Computed values

Q: What does r²SCAN+rVV10 with HSE06 band edges give for the N_Se defect in ordered BaSe0.8S0.2 (space group Immm) (site 4j at 0.5 0 0.1, in the growth that favours it most)?
A: The defect formation energy ΔHD,q (q = +1, EF = EV) is 1.00 eV, the defect formation energy ΔHD,q (q = 0, EF = EV) is 1.71 eV and the defect formation energy ΔHD,q (q = -1, EF = EV) is 3.44 eV.

Task: estimate the r²SCAN with HSE06 band edges result for the H_i defect in CaGe(BO3)2 (space group R-3) (in the growth that favours it most).
Answer: defect formation energy ΔHD,q (q = +1, EF = EV) -1.91 eV, defect formation energy ΔHD,q (q = 0, EF = EV) 3.27 eV and defect formation energy ΔHD,q (q = -1, EF = EV) 6.68 eV